Computed values

compound & symmetry & system & method & longest Se bond length in the first coordination shell [Å] \\
\hline
beta-gold monoselenide & C2/m, No. 12 & uniaxial strain ∥ [001]: +0.5% & r²SCAN+D3(BJ) & 2.498 \\